Simulation summary

Ga2GeLi2S6 (Fdd2, #43), free holes by r2SCAN with spin–orbit coupling => thermopower at 900 K for a doping level of 1e+18 cm⁻³ 749 μV/K, thermopower at 900 K for a doping level of 1e+19 cm⁻³ 551 μV/K, thermopower at 900 K for a doping level of 1e+20 cm⁻³ 355 μV/K, thermopower at 900 K for a doping level of 1e+21 cm⁻³ 173 μV/K
MgGaAlTe3Se (P1), holes by r2SCAN with spin–orbit coupling => thermopower at 900 K for a doping level of 1e+18 cm⁻³ 720 μV/K, thermopower at 900 K for a doping level of 1e+19 cm⁻³ 522 μV/K, thermopower at 900 K for a doping level of 1e+20 cm⁻³ 328 μV/K, thermopower at 900 K for a doping level of 1e+21 cm⁻³ 152 μV/K
Hf2SnN (R3m) by DFT (r2SCAN) => real part of the dielectric function at 633 nm 0.30, Im(ε) at 633 nm 18
YInO3 (Cm) by WC (remark: doubtful: it includes the strain energy of another functional's geometry) => ΔH_f -2.73 eV/atom
MgAs2 (P21/c) by r2SCAN+rVV10 => mean atomic volume 26.5 A^3/atom
MgRh2In (P4/mmm), neutral In-on-Rh antisite, 32-atom cell by DFT (r2SCAN) => mean radial displacement of the defect's first coordination shell (positive outward) 0.131 Å, greatest distance moved by any host atom 0.131 Å
C8H9NTe (P-1, #2) by G0W0+BSE => binding energy E_b of the lowest-energy direct exciton 1.437 eV
Ba2MoO6Tm (I4/mmm, #139) by r2SCAN+U (remark: 4f levels left out) => E above hull 0.0 meV per atom, mass per unit volume 7.24 g/cm³, total moment (4f moments not included) 0.00 μB per formula unit